DFT results

Within HSE06, trigonal Mo2CrRuN4 (No. 164) is found to have a unit-cell volume (Z = 1) of 75.19 Å³.

Within r²SCAN+rVV10, rhombohedral NaAc2TaS6 (No. 148) is found to have a unit-cell volume (hexagonal axes) of 712.8 Å³ and a number of atoms in the cell of 30.

MgCd2As2 (I41/acd) was studied in r²SCAN, where its cell volume V equals 4008 Å³ and its number of formula units Z equals 32.

Within HSE06, cubic MnFeNiGa (No. 216) (remark: doubtful) is found to have a unit-cell volume (16 atoms) of 211.3 Å³.